Simulation summary

According to PBEsol+DMFT, L21 TiFe2Ga has a largest lasting moment of a d shell in the paramagnet of 0.589 μB, a largest instantaneous moment of a d shell of 1.853 μB and a mass enhancement of the quasiparticles of 1.711.
At the a dielectric-dependent hybrid + SOC level, the interface of LaScO3 with Sr0.5Ca0.5Zr0.75Ti0.25O3 on Sr0.5Ca0.5Zr0.75Ti0.25O3(001) shows a hole barrier from the first layer into the second of 0.457 eV, a computed first layer's gap of 6.188 eV and a computed second layer's gap of 4.876 eV.
According to DFT-r2SCAN, 1H-CaAlSi has a mean Bader basin volume (Ca) of 14.8 Å³, a mean Bader basin volume (Al) of 14.1 Å³ and a mean Bader basin volume (Si) of 38.0 Å³.
According to r2SCAN+U+rVV10 shifted to the HSE06 gap, cesium rubidium chromium chloride (Cs2RbCrCl6) (Fm-3m) has a refractive index at long wavelengths of 1.70, an electronic permittivity of 2.89, a refractive index at 589 nm of 1.73, a Abbe number of 33, an onset of direct absorption at 1 per μm of 4.53 eV and a computed onset above band gap of 0.13 eV.
At the r2SCAN with HSE06 band edges level, substitutional Mg on the In site (Mg(In)) in CrVO4-type indium(III) phosphate (Cmcm) (remark: further charges may be stable) shows a zero phonon line (electron capture at charge 0) of 2.92 eV, a relaxation energy (electron capture at charge 0) of 1.44 eV, a mean phonon energy (electron capture at charge 0) of 92 meV, a lower bound on the Huang Rhys factor (electron capture at charge 0) of 15.7, a classical barrier to nonradiative capture (electron capture at charge 0) of 0.39 eV and an emission peak if radiative (electron capture at charge 0) of 1.49 eV.
At the r2SCAN+rVV10 level, sodium barium lead chloride (Na2BaPbCl6) (R3) shows a distance to the next valence band of 0.56 eV.
At the DFT-r2SCAN level, intermetallic Cu7Ag (I4/mmm) shows a rms displacement at 298 K (Cu, c) of 0.086 Å, a rms displacement at 298 K (Cu, perpendicular to c) of 0.085 Å, a rms displacement at 298 K (Ag, c) of 0.080 Å and a rms displacement at 298 K (Ag, perpendicular to c) of 0.079 Å.
At the r2SCAN+U level, radium chromium fluoride (Ra2CrF6) (Cmce) shows an electron mass (along c) of 7.2 m_e, an electron mass (along b) of 7.3 m_e and an electron mass (along a) of 14 m_e.
According to DFT-HSE06, barium pentafluoroaluminate (C2/c) has a computed band gap of 9.1 eV.
According to DFT-r2SCAN, the (10-10) surface of RuB (P-6m2) has a surface energy of 2.8 J/m2.
At the r2SCANh level, bismuth(III) oxide (Pbcn) shows a computed band gap of 3.6 eV. Measurements on Bi2O3 (α, monoclinic, P21/c) find a band gap of 2.8 eV.
At the DFT-r2SCAN level, Pr3Si2S8I (C2/c) (at a temperature of 600 K) shows a cubic forces at classical thermal displacements percent of harmonic of 23, a four phonon percent of heat carrying phonons scattering of 15 and a tunnelling percent of conductivity of 38.
At the DFT-HSE06 level, TiZn2Al (P4/mmm) shows an elastic constant C13 of 66.21 GPa, an elastic constant C33 of 184.7 GPa, an elastic constant C44 of 87.65 GPa, a Poisson's ratio (Hill average) of 0.214, a longitudinal speed of sound in a polycrystal of 6.112 km/s and a transverse speed of sound in a polycrystal of 3.688 km/s.
At the HSE06, on the structure from r2SCANh, of the electrons alone, at long wavelengths level, TiPoO4 (Cmc21) shows a refractive index in HSE06 of 2.351 and a birefringence in HSE06 of 0.073.
According to r2SCAN+rVV10, cesium vanadium sulfide (CsVS2) (C2/c) (at a temperature of 600 K) has a frequency below which heat is carried in 100 nm grains (50%) of 101 cm-1 and a frequency below which heat is carried in 100 nm grains (90%) of 321 cm-1.
At the MACE-MPA-0 (machine-learned potential) level, ordered Mg0.25Cd0.75Te (P3m1) (uniaxial strain ε = -1% along [1-100]) shows a lowest optical phonon at the zone centre (negative if imaginary) of 23.18 cm⁻¹.